Calculated properties

Crystal	Space group	Method	Result
PbIn$_{2}$CaI$_{6}$	R3	DFT-PBEsol	unit cell volume (hexagonal axes, 30 atoms) 1285 Å³; volume per atom 42.82 Å³
W3CrP8	Cm	DFT-PBE	cell volume V 344.2 Å³; number of atoms in the cell 24; volume per atom 14.34 Å³
Ba2NiSi3	P-62m	DFT-PBE	volume of the unit cell 484.4 Å³; number of atoms in the cell 18
cubic antiperovskite Sr$_{3}$SiO	Pm$\bar{3}$m	r²SCAN+D3(BJ)	unit cell volume 126.4 Å³; number of formula units Z 1